ZnCl2 (I-42d); HSE; magnetic moment 0.00 μB/formula unit
α-Bi5O7I; r²SCAN+rVV10; net magnetisation 0.00 μB per formula unit
trigonal HfV2S4Se2 (P-3m1); HSE06+SOC (remark: another spin order may be lower); total spin moment 2.01 μB/formula unit
triclinic Ag16ScAl15Se8S24 (P1); r²SCANh; net magnetic moment 0.00 μB/formula unit
rhombohedral NiBi2SiO6 (R3); PBEsol0 (remark: another spin order may be lower); net magnetic moment 2.0 μB/formula unit
δ-MoN (P63mc); r²SCAN; magnetic moment per formula unit 0.00 μB
trigonal Rb3Hg2NiF9 (P-3m1); r²SCAN+U; magnetic moment per formula unit 0.00 μB
tetragonal La4FeCo3Sn4N4 (I-42m); SOGGA (remark: another spin order may be lower); total magnetic moment per formula unit 3.33 μB
cubic Sm16AsS15 (Im-3m); r²SCAN (remark: 4f moments left out); magnetic moment 0.00 μB per formula unit
tetragonal Mg2SiSe4 (I-4); r²SCAN+rVV10; magnetic moment 0.00 μB per formula unit
tetragonal V6CN (P42nm); r²SCAN; total magnetic moment per formula unit 0.00 μB
tetragonal RbMoF4 (P4/mbm); r²SCAN; magnetic moment per formula unit 0.00 μB
orthorhombic CrPt5 (Cmmm); r²SCAN+rVV10; total magnetic moment per formula unit 0.00 μB
orthorhombic Na2Pd3H8 (Cmmm); r²SCAN; magnetic moment per formula unit 0.00 μB
rhombohedral Zr2GeTe (R3m); r²SCAN+rVV10; total spin moment 0.00 μB/formula unit
orthorhombic Mn4FeIr (Cmmm); r²SCAN; total spin moment 0.00 μB per formula unit
C14 ScFe2 (P63/mmc); GGA-PBE; magnetic moment 2.65 μB/formula unit
orthorhombic chromic phosphate (Pnma); r²SCAN; magnetic moment 0.00 μB per formula unit
orthorhombic magnesium ferrite (Imma); HSE; magnetic moment 0.00 μB per formula unit
gadolinium zirconate pyrochlore; HSE; net magnetic moment 0.00 μB per formula unit
Mn5Cr3Co4Ge4 (P-43m); LDA (VWN) (remark: doubtful; another spin order may be lower); total spin moment per formula unit 9.07 μB
FeV (Pm-3m); GGA-PBEsol; net magnetic moment 0.78 μB per formula unit
hexagonal DyZnTl (P63/mmc); r²SCAN+D3(BJ)-ATM (remark: another spin order may be lower); total magnetic moment 5.10 μB per formula unit
rhombohedral CuPaCl6 (R-3); r²SCAN; net moment per formula unit 0.00 μB